Computed values

Q: What does DFT-r2SCAN give for the (110) surface of MnFeCo2 (space group Fm-3m) (slab: large)?
A: The adsorption energy of O by r2SCAN is -1.021 eV.